DFT results

Within MACE-MPA-0 (machine-learned potential), Co$_{3}$Mo$_{2}$Al (space group #123) is found to have a cell volume V (6 atoms) of 74.72 Å³.
Within r2SCAN+rVV10, Ta$_{2}$O$_{3}$F$_{4}$ (space group #63) is found to have a cell volume V (36 atoms) of 485.6 Å³.
ZnMoO$_{4}$ (space group #15) was studied in HSE06, where its cell volume V equals 281.6 Å³ and its number of atoms in the cell equals 24.
Within r2SCAN+rVV10, NbAu$_{3}$ (space group #123) is found to have a cell volume V (Z = 1) of 69.19 Å³ and a volume per atom of 17.30 Å³.
Al$_{4}$GaNPAs$_{3}$ (space group #8) was studied in LC-ωPBE, where its cell volume V equals 376.6 Å³ and its number of formula units Z equals 2.
Within optB88-vdW, ScGeS (space group #129) is found to have a cell volume V of 110.9 Å³ and a number of atoms in the cell of 6.
Within r2SCAN+rVV10, Bi$_{2}$InS$_{4}$Cl (space group #12) is found to have a cell volume V (Z = 2) of 371.4 Å³.
Within PBE, normal spinel Mg$_{2}$SnO$_{4}$ is found to have a cell volume V (56 atoms) of 650.9 Å³ and a volume per atom of 11.62 Å³.
Cs2Sn2Ge2O7 (space group P-3m1) was studied in r²SCAN, where its cell volume V (13 atoms) equals 253.9 Å³ and its volume per atom equals 19.53 Å³.
Within PBE, NaCa$_{2}$Nb$_{3}$O$_{10}$ (space group #123) is found to have a cell volume V of 230.8 Å³ and a number of formula units Z of 1.
Within PET-MAD-S 1.6 (machine-learned potential), LiLu$_{4}$AlSe$_{8}$ (space group #216) is found to have a cell volume V of 1436 Å³ and a number of formula units Z of 4.
SrY$_{3}$Pt$_{2}$As$_{4}$ (space group #160) was studied in PBEsol, where its cell volume V (hexagonal axes) equals 678.9 Å³ and its number of atoms in the cell equals 30.
Within Stillinger-Weber (force field), wurtzite HgTe is found to have a cell volume V (4 atoms) of 134.8 Å³.
Within PET-OMAD-S (machine-learned potential), NiAs-type MgS is found to have a cell volume V (4 atoms) of 70.00 Å³ and a volume per atom of 17.50 Å³.
Within HSE06, Hf4AuN2S (space group No. 187) is found to have a cell volume V (Z = 1) of 120.3 Å³.
Ag$_{2}$GaBSe$_{4}$ (space group #82) was studied in r2SCAN+D3(BJ), where its cell volume V equals 345.4 Å³ and its number of formula units Z equals 2.
Mg$_{4}$As$_{2}$N (space group #139) was studied in PBEsol, where its cell volume V (14 atoms) equals 234.8 Å³ and its volume per atom equals 16.77 Å³.
Within vdW-DF, dhcp Au is found to have a cell volume V (4 atoms) of 75.29 Å³.
SnVF4 (space group C2/c) was studied in r2SCAN+U, where its cell volume V equals 351.1 Å³ and its number of atoms in the cell equals 24.
Within PET-OMat-S (machine-learned potential), Zr$_{3}$FeZn$_{2}$ (space group #123) is found to have a cell volume V (Z = 1) of 106.8 Å³.
Within LDA, CsRb$_{2}$MgCl$_{5}$ (space group #71) is found to have a cell volume V (Z = 2) of 528.4 Å³ and a volume per atom of 29.35 Å³.
Within PBE, TaN (space group P63mc) is found to have a cell volume V (Z = 2) of 51.96 Å³ and a volume per atom of 12.99 Å³.
Within SevenNet-l3i5+D3(BJ) (machine-learned potential), KFeAlH$_{6}$ (space group #5) (remark: doubtful: it relaxed to a cell whose proportions differ from the given one's by over 8%) is found to have a cell volume V (18 atoms) of 180.6 Å³.
Sc$_{3}$B$_{2}$N$_{5}$ (space group #12) was studied in PET-OMAD-S (machine-learned potential), where its cell volume V equals 197.3 Å³ and its number of atoms in the cell equals 20.